{"compound": "rock-salt VC", "space_group": "Fm-3m", "method": "GFN1-xTB (tight binding)", "conventional cell volume (Z = 4) [Å³]": 70.21}
{"compound": "Li3PSe4", "space_group": "P-43m", "method": "HSEsol", "conventional cell volume (Z = 1) [Å³]": 243.0}